First-principles data

Rb2TiMoN4 (I-4) by r2SCAN -> ab-plane hole mass 0.77 m0, hole effective mass along the c axis 1.2 m0
Aurivillius-phase strontium bismuth tantalate (Cmc2_1), Sn_Bi by r2SCAN, against HSE06's band edges -> donor energy level below the bottom of the conduction band 1.33 eV, acceptor ionization energy ΔEA from the valence band edge 2.42 eV, depth ΔE of the deepest defect level from the closer of Ec and Ev 1.33 eV
Sr2MgAl (Fm-3m) by r2SCAN -> colour parameter L* 85, CIELAB red-green coordinate a* -7, CIELAB b* (+ yellow, − blue) 1, CIE 1976 a,b chroma 7
Co(0001) on TiC(001) (rock salt structure) by r2SCAN+rVV10 -> interfacial work of separation 3.33 J/m2, work of adhesion (capped at twice the metal surface energy) 3.33 J/m2, angle of contact 72 degrees, interfacial spacing d 1.78 Å; vs experiment: Co on TiC: work of adhesion 3.64 J/m² (liquid metal (wetting), wetting experiments)
NOSe2Sm3 (C2/m) by r2SCAN -> volume per atom 22.2 Å³/atom
Cu2GeMgSe4 (I-42m) by r2SCAN -> single-axis rms displacement u_rms (Cu, 298 K) 0.136 Å, single-axis rms displacement u_rms (Mg, 298 K) 0.123 Å, single-axis rms displacement u_rms (Ge, 298 K) 0.096 Å, single-axis rms displacement u_rms (Se, 298 K) 0.105 Å
cubic scandium oxide (Ia-3), F_O–V_O pair by PBE0 -> E_bind (> 0 is attractive) for (F_O–V_O)^{•••} from F_O^{•} + V_O^{••} -0.43 eV, E_bind (> 0 is attractive) for (F_O–V_O)^{••} from F_O^{•} + V_O^{•} -0.22 eV, E_bind (> 0 is attractive) for (F_O–V_O)^{•} from F_O^{•} + V_O^{×} 0.02 eV, E_bind (> 0 is attractive) for (F_O–V_O)^{×} from F_O^{×} + V_O^{×} 0.23 eV, E_bind (> 0 is attractive) for (F_O–V_O)′ from F_O′ + V_O^{×} 0.17 eV
Na6Br5Cl (C2/m) by r2SCAN+rVV10 -> average Na Bader charge 0.87 e, average Br Bader charge -0.87 e, average Cl Bader charge -0.89 e
zinc hexafluorogermanate (ZnGeF6) (R-3), electrons by r2SCAN + spin-orbit coupling -> Seebeck coefficient S at T = 300 K and doping concentration 1e+18 cm⁻³ -414 μV/K, Seebeck coefficient S at T = 300 K and doping concentration 1e+19 cm⁻³ -222 μV/K, Seebeck coefficient S at T = 300 K and doping concentration 1e+20 cm⁻³ -73 μV/K
AlCrPt2 (P4/mmm) by r2SCAN -> colour parameter L* 82, CIELAB red-green coordinate a* -4, CIELAB b* (+ yellow, − blue) 5, CIE 1976 a,b chroma 7
sodium carbonate (Na2CO3) (P2_1/m) by HSE06+BSE -> binding energy of the lowest zero-momentum exciton 3.094 eV, refractive index at λ = 589 nm from the Bethe–Salpeter equation 1.606; vs experiment: Na2CO3 (C2/m): refractive index 1.535 (powder)
FeAlO(PO4) (P21/c) by r2SCAN+U -> average Fe Bader charge 1.52 e, average Al Bader charge 2.59 e, average P Bader charge 3.91 e, average O Bader charge -1.60 e
AlMg3 (Imm2) by r2SCAN -> colour parameter L* 95, CIELAB red-green coordinate a* 0.00, CIELAB b* (+ yellow, − blue) 0.00, CIE 1976 a,b chroma 0.00
BaMg2PtSi (I4mm) by r2SCAN -> volume per atom 23.4 Å³/atom
CoTi2S4 (C2/m), (001) surface, ending in S over Ti by r2SCAN -> mean of the two principal surface stresses (tension positive) 0.7 N/m
crystalline Zr/a-Al2O3 interface, with 7 O/nm² at the interface by r2SCAN (remark: a learned potential made the glass; this method failed its lab check) -> Φm,eff 3.472 eV